DFT results

Within r2SCAN+rVV10, a WP$_{2}$(010)/Mo$_{3}$Si(100) junction is found to have a work of separation of 3.22 J/m², a shortest distance across of 2.34 Å and a contact potential of 0.967 eV.
Within PET-OMat-S (machine-learned potential), Ga$_{2}$AlB$_{2}$As$_{5}$ (space group R3m, #160) (remark: without LO-TO splitting) is found to have a highest zone-center phonon of 645 cm⁻¹.
Na3Rh2VS6 (space group C2/m) was studied in r2SCAN, where its electron density of states mass equals 1.9 m_e, its effective density of conduction states at 300 K equals 6.6e+19 per cm³, its distance to the next conduction band of its spin equals 0.82 eV, its distance to the conduction bottom of the other spin equals 0.75 eV, its hole mass equals 2.6 m_e and its hole density of states mass equals 3.0 m_e.
Within revTPSS, Mn$_{3}$Mo (space group Immm, #71) (remark: doubtful) is found to have a density of states within about 0.2 eV of the Fermi level of 1.068 states/eV per atom, a mean Fermi velocity of 2.250 10⁵ m/s, a spin polarisation near the Fermi level of -38.91 % and a largest spin moment on one atom of 2.964 μB.
Within r2SCAN, Cr$_{2}$B (space group I4/mcm, #140) is found to have a formation energy of -0.22 eV per atom.
Within r2SCAN+rVV10, PbBi$_{6}$Te$_{10}$ (space group R$\bar{3}$m, #166) is found to have an electron density of states mass of 0.26 m_e, an effective density of conduction states at 300 K of 3.3e+18 per cm³, a distance to the next conduction band of 0.08 eV, a hole mass of 0.28 m_e, a hole density of states mass of 0.29 m_e and an effective density of valence states at 300 K of 3.8e+18 per cm³.
Within r2SCAN, Ca3CdON2 (space group P4/mmm) is found to have a field gradient Vzz (Cd) of -38.1 ×10²¹ V/m², a field gradient's asymmetry (Cd) of 0.00, a field gradient Vzz (O) of -2.21 ×10²¹ V/m², a field gradient's asymmetry (O) of 0.00, a quadrupole coupling size (O) of 1.37 MHz and a highest NQR line (O) of 0.411 MHz.
N-type conduction in V$_{2}$O$_{5}$ (space group C2/m, #12) was studied in HSE06 + spin-orbit coupling, where its Seebeck coefficient at 600 K (doping 1e+18 per cm³) equals -744 μV/K, its Seebeck coefficient at 600 K (doping 1e+19 per cm³) equals -546 μV/K, its Seebeck coefficient at 600 K (doping 1e+20 per cm³) equals -349 μV/K and its Seebeck coefficient at 600 K (doping 1e+21 per cm³) equals -162 μV/K.
MgPtGa (space group P6$_{3}$/mmc, #194) was studied in r2SCAN, where its volume equals 16.1 Å³ per atom.
NaBa$_{4}$B$_{3}$N$_{6}$ (space group Im$\bar{3}$m, #229) was studied in r2SCAN, where its bulk over shear modulus equals 2.13, its longitudinal sound speed equals 4.89 km/s, its transverse sound speed equals 2.63 km/s, its mean sound speed equals 2.93 km/s, its Debye temperature equals 335 K and its minimum lattice thermal conductivity equals 0.83 W/(m K).
an orthorhombic SrZrO$_{3}$(010)/t-ZrO$_{2}$(001) junction, lattice match 2 was studied in r2SCAN+rVV10, where its work of separation equals 1.67 J/m², its shortest distance across equals 1.99 Å and its interface dipole equals -0.964 eV.
Within r2SCAN+rVV10, TaNb$_{2}$Se$_{2}$S$_{4}$ (space group P3m1, #156) is found to have a hydrostatic bulk modulus of 34.5 GPa.